Simulation summary

Within r2SCAN+rVV10, Nb2S5SeW (Cm, #8) is found to have a nearest-neighbour W–S distance of 2.41 Å, a nearest-neighbour Nb–S distance of 2.46 Å and a nearest-neighbour W–Se distance of 2.55 Å. C2H3InO5 (I-42d) was studied in r2SCAN+rVV10, where its nearest-neighbour H–O distance equals 0.97 Å, its nearest-neighbour H–C distance equals 1.10 Å, its nearest-neighbour C–O distance equals 1.26 Å and its nearest-neighbour In–O distance equals 2.11 Å. Within r2SCAN+rVV10, C22H28Cd3N2O14P2 (P-1, #2) is found to have a nearest-neighbour N–H distance of 1.06 Å, a nearest-neighbour H–C distance of 1.08 Å, a nearest-neighbour C–O distance of 1.26 Å, a C–C nearest-neighbor distance of 1.39 Å, a nearest-neighbour P–O distance of 1.52 Å and a nearest-neighbour Cd–O distance of 2.17 Å. MoO6Sr2U (P21/c, #14) was studied in r2SCAN+U, where its nearest-neighbour Mo–O distance equals 2.13 Å, its nearest-neighbour U–O distance equals 2.15 Å and its nearest-neighbour Sr–O distance equals 2.51 Å. AsNpP (P4/nmm, #129) was studied in r²SCAN, where its As–As nearest-neighbor distance equals 2.76 Å and its nearest-neighbour Np–P distance equals 2.80 Å. Within r²SCAN, CsPbTl2 (P21/m, #11) is found to have a nearest-neighbour Tl–Pb distance of 3.25 Å and a nearest-neighbour Cs–Tl distance of 3.89 Å. Within r²SCAN, MgNi2Al3 (P4/mmm) is found to have a nearest-neighbour Ni–Al distance of 2.47 Å and a Mg–Mg nearest-neighbor distance of 2.85 Å. Ba4SrSb3O12 (Im-3m) was studied in r²SCAN, where its nearest-neighbour Sb–O distance equals 1.93 Å, its nearest-neighbour Sr–O distance equals 2.32 Å and its nearest-neighbour Ba–O distance equals 3.00 Å.